DFT results

Formula  Space group  Functional  Maximum harvesting FOM (e_31,f)²/(ε_0ε_r) [GPa]
RbB5O6(OH)4·2H2O  Aea2, No. 41  r2SCAN+rVV10 and r2SCAN  0.64